We ran r²SCAN+rVV10 with HSE06 band edges on monoclinic Ba$_{2}$ZnO$_{3}$ (010) grown on orthorhombic Rh$_{2}$S$_{3}$ (100) and found that its band offset VBM(Ba$_{2}$ZnO$_{3}$) − VBM(Rh$_{2}$S$_{3}$) is -0.57 eV and its band offset CBM(Ba$_{2}$ZnO$_{3}$) − CBM(Rh$_{2}$S$_{3}$) is 2.75 eV.
We ran r²SCAN+rVV10 with HSE06 band edges on orthorhombic GeF$_{2}$ (011) grown on cubic CdTe (110) and found that its band offset VBM(GeF$_{2}$) − VBM(CdTe) is -2.06 eV and its band offset CBM(GeF$_{2}$) − CBM(CdTe) is 1.79 eV.
We ran r²SCAN+rVV10 with HSE06 band edges on P63mc CdS(11-20) on Ibam Ba2ZnAs2(010) and found that its band offset VBM(CdS) − VBM(Ba$_{2}$ZnAs$_{2}$) is -0.700 eV and its band offset CBM(CdS) − CBM(Ba$_{2}$ZnAs$_{2}$) is 0.375 eV.
When monoclinic Pb$_{2}$O$_{3}$ (100) grown on hexagonal Si$_{3}$N$_{4}$ (10$\bar{1}$0) is calculated with r²SCAN+rVV10 with HSE06 band edges, the band offset VBM(Pb$_{2}$O$_{3}$) − VBM(Si$_{3}$N$_{4}$) is 0.222 eV and the band offset CBM(Pb$_{2}$O$_{3}$) − CBM(Si$_{3}$N$_{4}$) is -3.58 eV.
When polar orthorhombic ZrO$_{2}$ (100) grown on orthorhombic perovskite CaMnO$_{3}$ (010) is calculated with r²SCAN+rVV10 with HSE06 band edges, the band offset VBM(ZrO$_{2}$) − VBM(CaMnO$_{3}$) is -1.40 eV and the band offset CBM(ZrO$_{2}$) − CBM(CaMnO$_{3}$) is 2.19 eV.
When tetragonal BaCu$_{2}$O$_{2}$ (001) grown on cubic Na$_{2}$Se (111) is calculated with r²SCAN+rVV10 with HSE06 band edges, the band offset VBM(BaCu$_{2}$O$_{2}$) − VBM(Na$_{2}$Se) is 0.91 eV and the band offset CBM(BaCu$_{2}$O$_{2}$) − CBM(Na$_{2}$Se) is 0.54 eV.
We ran r²SCAN+rVV10 with HSE06 band edges on tetragonal BaWO$_{4}$ (101) grown on polar orthorhombic ZrO$_{2}$ (100) and found that its band offset VBM(BaWO$_{4}$) − VBM(ZrO$_{2}$) is -0.222 eV and its band offset CBM(BaWO$_{4}$) − CBM(ZrO$_{2}$) is 0.493 eV.
When cubic KMgF$_{3}$ (110) grown on trigonal CaMg$_{2}$As$_{2}$ (0001) is calculated with r²SCAN+rVV10 with HSE06 band edges, the band offset VBM(KMgF$_{3}$) − VBM(CaMg$_{2}$As$_{2}$) is -7.30 eV and the band offset CBM(KMgF$_{3}$) − CBM(CaMg$_{2}$As$_{2}$) is 0.654 eV.